At the HLE16 level, LiTiRhPb in F-43m (at 5 GPa) shows a birefringence (ne − no) of 0.000.